Calculated properties

| Crystal | Space group | Case | Method | Remark | Result |
|---|---|---|---|---|---|
| C18H14N4 | P-1 | - | r2SCAN+rVV10 | - | stiffness matrix element C$_{11}$ 25.5 GPa; stiffness matrix element C$_{12}$ 14.5 GPa; stiffness matrix element C$_{13}$ 16.6 GPa; stiffness matrix element C$_{22}$ 18.6 GPa; stiffness matrix element C$_{23}$ 12.5 GPa; stiffness matrix element C$_{33}$ 26.7 GPa |
| CdTe/MgTe heterojunction, coherently strained to (001)-oriented MgTe | - | - | HSE06 + spin-orbit coupling | - | conduction-band offset (MgTe minus CdTe) 1.014 eV; valence-band offset (CdTe minus MgTe) 0.731 eV; calculated E$_g$(CdTe) 1.258 eV; calculated E$_g$(MgTe) 3.003 eV |
| Nd$_2$Zn$_{17}$ | R$\bar{3}$m | - | r²SCAN | - | superconducting Tc at mu* = 0.10 in the absence of 4f moments 0.00 K; superconducting Tc at mu* = 0.16 in the absence of 4f moments 0.00 K |
| Fr6Te2SeS | P3 | - | PBEsol | - | isotropic aggregate V$_P$ 1.899 km/s; transverse sound velocity v$_t$ of the polycrystalline aggregate 1.006 km/s; Debye temperature Θ$_D$ from the average sound velocity 92.57 K |
| V$_2$Ir$_9$Cu | P4/mmm | - | r²SCAN | - | average Bader charge of V 1.42 e; average Bader charge of Ir -0.36 e; average Bader charge of Cu 0.40 e |
| HfZr3C2S2 | P3m1 | - | r²SCAN | - | atomic volume 15.3 A^3/atom |
| Mn$_3$PdO$_8$ | R$\bar{3}$m | at 600 kelvin | r2SCAN+U+rVV10 | - | wavenumber below which modes carry 50% of the heat in a polycrystal with 100 nm grains 139 cm⁻¹; wavenumber below which modes carry 90% of the heat in a polycrystal with 100 nm grains 292 cm⁻¹ |
| Rb$_3$YAc$_2$O$_6$ | C2/m | - | r2SCAN shifted to the HSE06 gap | - | long-wavelength refractive index 1.84; ε$_∞$ 3.38; refractive index at 589 nm 1.87; double refraction at long wavelengths 0.062; optical anisotropy Δn (589 nm) 0.068; ν$_d$ 37 |
| PtGeTe | Pmn2$_1$ | - | r²SCAN | - | atomic volume 21.6 A^3/atom |
| Ag$_2$CuSiS$_4$ | I$\bar{4}$ | - | r²SCAN | - | atomic volume 20.1 A^3/atom |
| AlN | - | beryllium–germanium complex (Be$_{\mathrm{Al}}$–Ge$_{\mathrm{Al}}$) | HSE06 | - | binding energy E$_b$ (Be$_{\mathrm{Al}}$ (q = 0) + Ge$_{\mathrm{Al}}$ (q = +1) → (Be$_{\mathrm{Al}}$-Ge$_{\mathrm{Al}}$) (q = +1), positive if bound) 0.09 eV; binding energy E$_b$ (Be$_{\mathrm{Al}}$ (q = -1) + Ge$_{\mathrm{Al}}$ (q = +1) → (Be$_{\mathrm{Al}}$-Ge$_{\mathrm{Al}}$) (q = 0), positive if bound) 0.65 eV; binding energy E$_b$ (Be$_{\mathrm{Al}}$ (q = -1) + Ge$_{\mathrm{Al}}$ (q = -1) → (Be$_{\mathrm{Al}}$-Ge$_{\mathrm{Al}}$) (q = -2), positive if bound) -0.21 eV |
| Mg$_3$Ag$_2$Ga$_4$Al$_2$ | P$\bar{3}$m1 | neutral vacancy on the gallium sublattice (V$_{\mathrm{Ga}}$) (10-fold site), 44-atom cell, μ$_i$ = μ$_i$(pure element) | HSE06 | doubtful: it includes the strain energy of another functional's geometry | energy of formation -0.06 eV |
| Ba$_2$MgAs$_2$ | Cmc2$_1$ | holes | r2SCAN + spin-orbit coupling | The undoped crystal's own electrons and holes change the coefficient by 10 μV/K or more up to 10¹⁸ per cm³ at 900 K, and the second set's often at heavier doping and lower temperature too. Those values hang on the gap, and on giving electrons and holes the same relaxation time. r2SCAN usually makes a gap too narrow. HSE06 gives these bands a gap of 1.40 eV | thermoelectric power (TEP) at 600 K with doping of 1e+18 per cubic centimetre 574 μV/K; thermoelectric power (TEP) at 600 K with doping of 1e+19 per cubic centimetre 378 μV/K; thermoelectric power (TEP) at 600 K with doping of 1e+20 per cubic centimetre 201 μV/K; thermoelectric power (TEP) at 600 K with doping of 1e+21 per cubic centimetre 76 μV/K |
| CuPt6Y2B | No. 166 | - | r²SCAN | - | EFG asymmetry parameter η at the B site 0.00; magnitude of e²qQ/h at the B site 0.370 MHz; highest nuclear quadrupole resonance frequency of boron 0.185 MHz |
| NbSbO4 | Pna21 | Te on Sb's site | HSE06 | - | (1+/1-) level relative to the valence band maximum 2.71 eV; (1+/1-) level's depth below the conduction band minimum 1.02 eV |
| C$_{26}$H$_{22}$Br$_2$N$_2$O$_4$ | P$\bar{1}$ | - | r2SCAN+rVV10 | - | number of electrons in occupied 2p states per N atom 3.6; occupied N 2p band center relative to the valence band maximum -3.99 eV; number of electrons in occupied 4p states per Br atom 5.0; occupied Br 4p band center relative to the valence band maximum -2.05 eV |
| Hf$_2$TiVO$_8$ | Pmm2 | uniaxial strain ∥ [010]: -1.6% | PET-OMat-S (machine-learned potential) | - | atomic volume 12.8 A^3/atom |
| BaCu2Si | Cmcm | - | r²SCAN | - | ρλ figure of merit along the worst transport axis 43.6 ×10⁻¹⁶ Ω m² |
| (100)-oriented CrSn$_6$Ge$_6$Te$_{13}$ surface | P1 | - | PBEsol | - | surface energy per unit area 0.34 J m-2 |
| MgMnCr$_4$Se$_8$ | F$\bar{4}$3m | - | r²SCAN | - | electron effective mass 0.66 m₀ |
| (111)-oriented half-Heusler ZrRhBi surface | - | - | r²SCAN | may be polar | surface energy per unit area 1.67 J m-2 |
| ScPd$_{14}$Au | P4/mmm | - | r²SCAN | - | density of states at the Fermi level with spin-orbit coupling 1.24 per eV per atom |
| Sc$_3$Pt$_2$ | R$\bar{3}$ | - | r²SCAN | - | Sc 3d PDOS at E$_F$ (states/eV/Sc atom) 1.22; Pt 5d PDOS at E$_F$ (states/eV/Pt atom) 0.12 |
| NaMg$_5$CdInO$_8$ | Immm | - | r2SCANh | - | magnetic moment 0.00 μ_B/atom |